First-principles data

## Nb2S8TaW (Imm2, #44)
rev-vdW-DF2 results
conventional cell volume (24 atoms): 446.8 Å³

## Mg3(AsO4)2 (P4332)
DFT-HSE06 results
cell volume V: 560.0 Å³
number of atoms in the cell: 52

## Cu2Ta (Fd-3m, #227)
PET-OMat-S (machine-learned potential) results
conventional cell volume: 329.7 Å³
number of atoms in the cell: 24
volume per atom: 13.74 Å³

## CoScTe (F-43m, #216)
DFT-r2SCAN results
cell volume V (Z = 4): 218.0 Å³

## Ag3NiPt2 (C2/m, #12)
r2SCAN+rVV10 results
unit-cell volume: 180.7 Å³
number of formula units Z: 2
volume per atom: 15.05 Å³

## MoCoB (Pnma)
DFT-r2SCAN results
unit cell volume (12 atoms): 120.7 Å³

## Ir4AgRh2 (Amm2)
PET-OMat-S (machine-learned potential) results
unit cell volume (Z = 4): 414.6 Å³

## Hf6N2O (P-31m, #162)
DFT (LDA) results
cell volume: 132.9 Å³
number of formula units Z: 1

## Br2ClSc (C2/m, #12)
r2SCAN+rVV10 results
volume of the conventional unit cell: 464.6 Å³
number of formula units Z: 4

## CdMg5 (Amm2, #38)
r2SCAN+SOC results
volume of the conventional unit cell (12 atoms): 263.2 Å³

## Cr2N2VW (P4mm, #99)
PET-OMat-S (machine-learned potential) results
cell volume V (Z = 1): 61.56 Å³
volume per atom: 10.26 Å³

## KFeH3 (P63/mmc)
DFT-PBE results
cell volume (Z = 2): 133.1 Å³
volume per atom: 13.31 Å³

## MnNi3 (P63/mmc, #194)
MEAM (force field) results
unit cell volume (Z = 2): 90.64 Å³

## FeNiO6Si2 (C2/c, #15)
r2SCAN+U results
cell volume V: 416.4 Å³
number of formula units Z: 4

## Be2Ge2As3P (Pm)
PET-OMat-S (machine-learned potential) results
unit-cell volume: 158.0 Å³
number of atoms in the cell: 8
volume per atom: 19.75 Å³

## IrSbZn2 (R-3m, #166)
r2SCAN+rVV10 results
cell volume (hexagonal axes): 437.3 Å³
number of formula units Z: 6

## Ce3CrN6 (Cmc21, #36)
DFT-r2SCAN results
volume of the unit cell (40 atoms): 574.8 Å³

## Ge3S4Sn (Pm, #6)
DFT (LDA) results
conventional cell volume: 162.3 Å³
number of atoms in the cell: 8

## AlIn2P3 (Cmc21, #36)
DFT-PBEsol results
volume of the conventional unit cell (24 atoms): 566.2 Å³
volume per atom: 23.59 Å³

## Nb3Sc2Si4 (P21/c, #14)
DFT-PBE results
cell volume (Z = 2): 304.2 Å³

## Ca2CuSi (Amm2)
rev-vdW-DF2 results
unit cell volume (Z = 2): 192.1 Å³
volume per atom: 24.01 Å³

## zinc-blende AlP (F-43m)
DFT-r2SCAN results
volume of the conventional unit cell: 164.5 Å³
number of formula units Z: 4

## B2GeMgO6 (R-3, #148)
DFT-r2SCAN results
conventional cell volume (hexagonal axes): 260.5 Å³
number of formula units Z: 3

## AsNbTiZr (I-4, #82)
DFT-r2SCAN results
cell volume V: 581.8 Å³
number of atoms in the cell: 32
volume per atom: 18.18 Å³